Simulation summary

Within OFR2, MgLaAgSiGe [C222_1] is found to have a unit cell volume of 408.0 Å³ and a number of atoms in the cell of 20.
Within GGA-PBEsol, WO [Pm-3m] is found to have a unit cell volume (Z = 3) of 68.92 Å³.
Within rev-vdW-DF2, Ti2NbAl5 [Pmm2] is found to have a unit cell volume of 127.7 Å³ and a number of atoms in the cell of 8.
Within r²SCAN, BaNb2O5 [Pmma] is found to have a unit cell volume of 205.9 Å³ and a number of formula units Z of 2.
Cs4CdP2 [R-3m] was studied in r²SCAN+rVV10, where its unit cell volume (hexagonal axes, Z = 3) equals 927.6 Å³.
Sn3Si2Ge [I-4m2] was studied in GGA-PBEsol, where its unit cell volume equals 327.8 Å³ and its number of atoms in the cell equals 12.
CaAu3Ga4 [P4/mmm] was studied in r²SCAN, where its unit cell volume (Z = 1) equals 159.3 Å³.
YTi4N5 [R-3m] was studied in r²SCAN, where its unit cell volume (hexagonal axes) equals 309.6 Å³ and its number of atoms in the cell equals 30.
PbSi8C [R3m] was studied in r²SCAN, where its unit cell volume (hexagonal axes, 30 atoms) equals 591.2 Å³.
HfZrSnTe6 [R-3] was studied in r²SCAN+D3(BJ), where its unit cell volume (hexagonal axes) equals 1716 Å³ and its number of formula units Z equals 6.
Within r²SCAN, Y2AgAu [P4/mmm] is found to have a unit cell volume of 93.40 Å³ and a number of formula units Z of 1.
Within GGA-PBEsol, Ce2PtRh5B2 [I4/mmm] is found to have a unit cell volume of 297.4 Å³ and a number of atoms in the cell of 20.
Within r²SCAN, antiperovskite La3InN [Pm-3m] is found to have a unit cell volume of 135.8 Å³ and a number of atoms in the cell of 5.
GeSi3C4 [P-43m] was studied in GFN1-xTB (tight binding), where its unit cell volume (8 atoms) equals 92.03 Å³.
Within PET-OMAD-S (machine-learned potential), L21 ScCu2In is found to have a unit cell volume (16 atoms) of 252.0 Å³ and a volume per atom of 15.75 Å³.
Within r²SCAN, Ca2Ag3AuSi2S8 [P2] is found to have a unit cell volume of 345.0 Å³ and a number of atoms in the cell of 16.